CaAsP (space group C2), calculated at 300 K by DFT (r2SCAN) → lattice thermal conductivity κ_L 3.6 W/m·K, lattice contribution to thermal conductivity in the isotopically pure limit 3.6 W/m·K, lattice thermal conductivity including grain-boundary scattering (100 nm grains) 2.6 W/m·K, lattice thermal diffusivity 2.2 mm²/s, heat capacity at constant volume (C_v) 1.67 MJ/(m³ K), heat-capacity-weighted anharmonic phonon linewidth as a percentage of frequency 1.7